compound	space group	functional	highest polar longitudinal frequency [cm-1]
rhombohedral GaF$_3$	-	r2SCAN	666
ZnNiP$_2$O$_7$	P2$_1$/c	r2SCAN+U and HSE06	1244